| Compound | Symmetry | Theory | Remark | Result |
|---|---|---|---|---|
| ErPdSn | #62 | r2SCAN | - | elastic constant (C44) 40.2 GPa; elastic constant (C55) 42.9 GPa; elastic constant (C66) 37.7 GPa |
| Sr$_4$Pd$_3$Au | #25 | r2SCAN | - | elastic constant (C44) 27.0 GPa; elastic constant (C55) 19.9 GPa; elastic constant (C66) 26.3 GPa |
| MgGa$_5$ | #65 | r2SCAN | elastically unstable | elastic constant (C44) -3.1 GPa; elastic constant (C55) 10.1 GPa; elastic constant (C66) -6.7 GPa |
| Y$_6$SeO$_{12}$ | #148 | r2SCAN | - | elastic constant (C11) 255 GPa; elastic constant (C12) 123 GPa; elastic constant (C13) 99.3 GPa; elastic constant (C33) 251 GPa; elastic constant (C44) 80.2 GPa; elastic constant (C14) -4.9 GPa |
| V$_3$Al$_2$N | #213 | r2SCAN | - | elastic constant (C11) 369 GPa; elastic constant (C12) 127 GPa; elastic constant (C44) 141 GPa |
| 3R-TaSe$_2$ | - | r2SCAN+rVV10 | - | elastic constant (C11) 171 GPa; elastic constant (C12) 52.2 GPa; elastic constant (C13) 8.2 GPa; elastic constant (C33) 46.2 GPa; elastic constant (C44) 12.3 GPa; elastic constant (C14) 3.0 GPa |
| Na$_2$Li(NH$_2$)$_3$ | #84 | r2SCAN | - | elastic constant (C11) 62.8 GPa; elastic constant (C12) 13.7 GPa; elastic constant (C13) 16.0 GPa; elastic constant (C33) 42.8 GPa; elastic constant (C44) 14.5 GPa; elastic constant (C66) 16.3 GPa |
| Co$_5$Al$_3$ | #65 | r2SCAN | - | elastic constant (C44) 71.8 GPa; elastic constant (C55) 154 GPa; elastic constant (C66) 155 GPa |
| CrCoIr$_6$ | #187 | r2SCAN | - | elastic constant (C11) 559 GPa; elastic constant (C12) 197 GPa; elastic constant (C13) 174 GPa; elastic constant (C33) 594 GPa; elastic constant (C44) 120 GPa |
| CaEr$_2$S$_4$ | #62 | r2SCAN | - | elastic constant (C11) 113 GPa; elastic constant (C12) 40.8 GPa; elastic constant (C13) 52.1 GPa; elastic constant (C22) 150 GPa; elastic constant (C23) 33.9 GPa; elastic constant (C33) 114 GPa |
| SrHf$_2$F$_{10}$ | #15 | r2SCAN | - | elastic constant (C44) 13.3 GPa; elastic constant (C55) 58.9 GPa; elastic constant (C66) 18.7 GPa; elastic constant (C15) -7.7 GPa; elastic constant (C25) 3.7 GPa; elastic constant (C35) -12.1 GPa |
| Y4AsP2 | Cmcm | r2SCAN | - | elastic constant (C11) 155 GPa; elastic constant (C12) 53.6 GPa; elastic constant (C13) 38.4 GPa; elastic constant (C22) 129 GPa; elastic constant (C23) 57.8 GPa; elastic constant (C33) 135 GPa |